Computed values

ferroelectric orthorhombic hafnium dioxide, Ta on the Hf site complexed with Al on the Hf site | hybrid DFT (HSE06) (remark: some electrons of Al_Hf–Ta_Hf(-8) may be the host's own; Al_Hf–Ta_Hf(-8) may not be converged; shallow levels aren't counted) | most negative stable charge state -8 e
periclase (magnesium monoxide), Na on the Mg site complexed with N on the O site | hybrid DFT (HSE06) (remark: shallow levels aren't counted) | most negative stable charge state -2 e
diamond cubic elemental silicon in No. 227, In on a lattice site complexed with Ge on a lattice site | hybrid DFT (HSE06) (remark: shallow levels aren't counted) | most negative stable charge state -1 e
bixbyite indium sesquioxide, Zn on the In site complexed with Ga on the In site | hybrid DFT (HSE06) (remark: shallow levels aren't counted) | most negative stable charge state -1 e
zincblende aluminium arsenide in No. 216, C on the As site complexed with Be on the Al site | hybrid DFT (HSE06) (remark: shallow levels aren't counted) | most negative stable charge state -2 e
hexagonal La2O3 in P-3m1, Sr on La's site next to interstitial H | hybrid DFT (HSE06) (remark: shallow levels aren't counted) | most negative stable charge state -2 e
hafnium zirconate (HfZrO4) in No. 7, O self-interstitial, ordered alloy structure | hybrid DFT (HSE06) (remark: shallow levels aren't counted) | most negative stable charge state -2 e
indium gallium zinc oxide (InGaZnO4) in No. 10, In vacancy defect complexed with Mg on the Zn site, ordered alloy structure | hybrid DFT (HSE06) (remark: Mg_Zn–v_In(-3) can rearrange into a lower defect; Mg_Zn–v_In can rearrange into a lower defect; shallow levels aren't counted) | most negative stable charge state -3 e
monoclinic zirconium oxide, Cl on the O site complexed with Al on the Zr site | hybrid DFT (HSE06) (remark: shallow levels aren't counted) | most negative stable charge state -1 e
zincblende gallium monoarsenide, O on the As site complexed with O on the As site | hybrid DFT (HSE06) (remark: the host may rearrange around O_As–O_As(0); shallow levels aren't counted) | most negative stable charge state 0 e